DFT results

Formula	Symmetry	System	Theory	Calculated band gap [eV]
Mg4V2O9	P-3c1	-	DFT (r2SCAN)	2.33
La4Zr	R-3m	at 2 GPa	optB88-vdW	0.00